cubic HfPbO3 (space group #221) by PBE → unit-cell volume 71.81 Å³, number of formula units Z 1, volume per atom 14.36 Å³
PdRuLa3 (space group #2) by r2SCAN → unit-cell volume (10 atoms) 286.1 Å³
AsAlNSb (space group #156) by PET-OMat-S (machine-learned potential) → unit-cell volume (Z = 1) 85.44 Å³, volume per atom 21.36 Å³
Ti2PdCo (space group #6) by MACE-MPA-0 (machine-learned potential) (remark: doubtful) → unit-cell volume 58.44 Å³, number of atoms in the cell 4
FeTaSi (space group #11) by r2SCAN → unit-cell volume (Z = 6) 244.8 Å³
rhombohedral Bi by PBE+D3(BJ) → unit-cell volume (hexagonal axes) 207.1 Å³, number of atoms in the cell 6, volume per atom 34.51 Å³
Li3Sb (space group #71) by PET-OMAD-S (machine-learned potential) → unit-cell volume (Z = 2) 136.4 Å³
monoclinic SnCu2S3 by rev-vdW-DF2 → unit-cell volume 486.2 Å³, number of atoms in the cell 24, volume per atom 20.26 Å³